{"formula": "Tl3GaBr6", "sg": "Cmc2_1", "xc": "r2SCAN+rVV10", "first-neighbor distance r(Ga–Br) [angstrom]": 2.32, "first-neighbor distance r(Tl–Br) [angstrom]": 3.00}
{"formula": "Y3MgSc3Se8", "sg": "R-3m", "xc": "r²SCAN", "first-neighbor distance r(Sc–Se) [angstrom]": 2.74, "first-neighbor distance r(Mg–Se) [angstrom]": 2.75, "first-neighbor distance r(Y–Se) [angstrom]": 2.85}
{"formula": "TlSnCl3", "sg": "R-3", "xc": "r2SCAN+rVV10", "first-neighbor distance r(Sn–Cl) [angstrom]": 2.59, "first-neighbor distance r(Tl–Cl) [angstrom]": 3.14}
{"formula": "IrAsO4", "sg": "I4_1md", "xc": "r²SCAN", "first-neighbor distance r(As–O) [angstrom]": 1.83, "first-neighbor distance r(Ir–O) [angstrom]": 1.98}
{"formula": "double perovskite Cs2NaCeCl6", "xc": "r2SCAN+U", "first-neighbor distance r(Ce–Cl) [angstrom]": 2.74, "first-neighbor distance r(Na–Cl) [angstrom]": 2.74, "first-neighbor distance r(Cs–Cl) [angstrom]": 3.88}
{"formula": "Al5Ge", "sg": "Cmmm", "xc": "r²SCAN", "Al–Al nearest-neighbor distance [angstrom]": 2.80, "first-neighbor distance r(Al–Ge) [angstrom]": 2.84}
{"formula": "Ag2Zn9Ga", "sg": "P4/mmm", "xc": "r²SCAN", "first-neighbor distance r(Ag–Zn) [angstrom]": 2.74, "first-neighbor distance r(Zn–Ga) [angstrom]": 2.74, "Zn–Zn nearest-neighbor distance [angstrom]": 2.74}
{"formula": "C13H16O4", "sg": "P-1", "xc": "r2SCAN+rVV10", "first-neighbor distance r(H–O) [angstrom]": 0.98, "first-neighbor distance r(C–H) [angstrom]": 1.08, "first-neighbor distance r(C–O) [angstrom]": 1.22, "C–C nearest-neighbor distance [angstrom]": 1.33}